Computed values

According to DFT-r2SCAN, TlBiSe2 [R-3m] has a unit-cell volume (hexagonal axes, Z = 3) of 361.8 Å³ and a volume per atom of 30.15 Å³. At the r2SCAN+U level, Gd3Cu2CmO8 [P4mm] shows a unit-cell volume of 181.0 Å³ and a number of atoms in the cell of 14.